First-principles data

Crystal & Space group & Functional & Remark & Result \\
\hline
MoSSe & P$\bar{3}$m1, No. 164 & PET-OMAD-S+D3(BJ) (machine-learned potential) & - & unit-cell volume (Z = 2) 104.8 Å³ \\
BaSrCuAs$_2$ (barium strontium copper arsenide) & Cmc2$_1$, No. 36 & hybrid DFT (HSE06) & doubtful: this method may have relaxed the cell to another structure than the given one & volume of the unit cell (20 atoms) 582.9 Å³ \\
Se$_5$O & C2, No. 5 & PBE+D3(BJ) & - & unit cell volume (12 atoms) 276.9 Å³; volume per atom 23.08 Å³ \\
Au-In-Bi compound Au$_2$In$_6$Bi & P$\bar{3}$m1, No. 164 & SevenNet-0 (machine-learned potential) & - & unit cell volume (Z = 2) 502.0 Å³ \\
Mg$_5$ZnTe$_6$ (magnesium zinc telluride) & P$\bar{3}$1m, No. 162 & PBEsol+SOC & - & unit-cell volume (Z = 1) 304.3 Å³ \\
Ti2MnIn & Fm-3m & DFT (r2SCAN) & - & cell volume V 277.9 Å³; number of atoms in the cell 16 \\
β-ZrSi & Cmcm, No. 63 & DFT-PBEsol & - & cell volume (Z = 4) 137.8 Å³; volume per atom 17.23 Å³ \\
BaN$_2$ (barium nitride) & I4/mmm, No. 139 & r²SCAN+D3(BJ) & - & unit cell volume 109.1 Å³; number of formula units Z 2; volume per atom 18.18 Å³ \\
SrMn$_2$Co$_2$Al$_2$Ge$_2$ & P4mm, No. 99 & revTPSS & - & cell volume 133.8 Å³; number of formula units Z 1; volume per atom 14.87 Å³ \\
akatoreite (Mn$_9$Al$_2$Si$_8$O$_{24}$(OH)$_8$) & - & r²SCAN+U+rVV10 & - & unit-cell volume (Z = 1) 607.7 Å³ \\
TlAg3ZrTe4 & P-43m & r²SCAN+rVV10 & - & unit cell volume 310.0 Å³; number of atoms in the cell 9 \\
Mn$_2$SiGe & P2$_1$, No. 4 & PET-OMat-S (machine-learned potential) & - & cell volume V 100.4 Å³; number of formula units Z 2; volume per atom 12.55 Å³ \\
SrCuMnAsO6 & C2 & DFT (r2SCAN) & - & volume of the unit cell (20 atoms) 259.6 Å³; volume per atom 12.98 Å³ \\
zinc-blende BP & F$\bar{4}$3m, No. 216 & DFT-PBEsol & - & unit-cell volume (Z = 4) 92.41 Å³ \\
L12 TaCo$_3$ & Pm$\bar{3}$m, No. 221 & PET-OMat-S (machine-learned potential) & - & cell volume V 48.05 Å³; number of formula units Z 1 \\
Ta-W compound TaW$_2$ & Cmcm, No. 63 & PET-OMAD-S (machine-learned potential) & - & cell volume V (Z = 4) 195.3 Å³ \\